Calculated properties

Compound, Space group, Functional, D_calc [g cm⁻³], Decomposition energy (negative if stable) [meV/atom], Crystal binding energy relative to isolated atoms [eV per atom], Density of states at the Fermi level [per eV per atom]
Hf5Ge3C, P6_3/mcm, r²SCAN+rVV10, 12.28, -25, 6.82, 0.51